## Ag2SnTe3 (Fdd2)
r2SCAN+rVV10 results
nearest-neighbour bond length d(Ag–Te): 2.73 Å
nearest-neighbour bond length d(Sn–Te): 2.74 Å

## Sr2ZnBiAs (Cmc21), at 300 K
r2SCAN+rVV10 results
phonon thermal conductivity in the a direction inside one 100 nm grain: 1.6 W m⁻¹ K⁻¹
b-axis κ_ph within one 100 nm crystallite: 0.66 W m⁻¹ K⁻¹
c-axis κ_ph within one 100 nm crystallite: 0.89 W m⁻¹ K⁻¹

## CrRu2Ir5 (Fmm2)
r2SCAN results
average Bader charge of Cr: 1.10 e
average Bader charge of Ru: 0.23 e
average Bader charge of Ir: -0.31 e

## tetragonal BiCoO3 (P4mm)
r2SCAN+U and HSE06 results
k²_max (thickness-shear mode): 58.8 %
largest effective e_31 of a substrate-clamped film: 4.45 C m⁻²
max. energy harvesting FoM: 36.7 GPa

## LaNi9Zn2 (P4/mbm)
r2SCAN results
average Bader volume per La atom: 19.0 Å^3
average Bader volume per Ni atom: 12.2 Å^3
average Bader volume per Zn atom: 12.6 Å^3

## monoclinic Na3YCl6 (P21/c)
r2SCAN results
B_0: 22 GPa

## Ni3S (C2/m)
r2SCAN results
G: 50.6 GPa
Young's modulus: 137 GPa
Poisson ratio: 0.35
ρ_calc: 7.38 g/cm^3
bulk modulus −V(∂P/∂V): 150 GPa
universal anisotropic index: 0.62

## BaCeI4 (C2/c)
r2SCAN+U results
Ba 5d projected DOS at the Fermi level (states/eV per Ba atom): 0.019
Ce 5d projected DOS at the Fermi level (states/eV per Ce atom): 0.38
Ce 4f projected DOS at the Fermi level (states/eV per Ce atom): 2.69
I 5p projected DOS at the Fermi level (states/eV per I atom): 0.007